Formula	Symmetry	Theory	Remark	Result
LiBO2	P21/c	DFT (PBEsol)	-	volume of the conventional unit cell (16 atoms) 148.8 Å³
CdCs2H4	I4/mmm	r2SCAN+rVV10	-	volume of the conventional unit cell 275.5 Å³; number of atoms in the cell 14
In2CuAsS2	I-4m2	r2SCAN meta-GGA	-	volume of the conventional unit cell 282.6 Å³; number of atoms in the cell 12
GaAg2S3	Cc	r2SCAN+D4	-	volume of the conventional unit cell (24 atoms) 519.4 Å³
Sc3Fe7B2	R-3m	r2SCAN meta-GGA	-	volume of the conventional unit cell (hexagonal axes, 36 atoms) 457.2 Å³; volume per atom 12.70 Å³
Zn2LaSrSi2	P-3m1	DFT (PBEsol)	-	volume of the conventional unit cell (Z = 1) 134.6 Å³; volume per atom 22.44 Å³
CuHg3Be3AlTe8	P-4	r2SCAN+rVV10	-	volume of the conventional unit cell (16 atoms) 441.3 Å³
CrMo4Zr3N8	P3m1	DFT (PBEsol)	doubtful	volume of the conventional unit cell (Z = 1) 166.1 Å³